DFT results

We ran PBEsol on TaWV2C4 [C2/m] and found that its lattice parameter a is 9.938 Å, its length of lattice vector b is 3.019 Å, its c-axis lattice parameter is 5.257 Å, its mass density is 11.00 g/cc, its average nearest-neighbor distance is 2.089 Å and its lattice parameter β (conventional cell) is 99.96 deg.

When Fe-langasite Sr3Fe3NbSi2O14 is calculated with r2SCAN+U, the rate of change of the top mode's frequency with pressure is 3.7 cm-1/GPa, the mode Grüneisen parameter of the highest-frequency phonon is 0.36, the minimum mode Grüneisen parameter γ_min (ω ≥ 50 cm-1) is -0.8 and the elastic bulk modulus is 96 GPa.